DFT results

r2SCAN gives SrMg$_{2}$(AsO$_{4}$)$_{2}$ (space group P$\bar{1}$) an elastic constant (C11) of 185 GPa, an elastic constant (C12) of 52.7 GPa, an elastic constant (C13) of 52.2 GPa, an elastic constant (C22) of 62.3 GPa, an elastic constant (C23) of 47.3 GPa and an elastic constant (C33) of 136 GPa.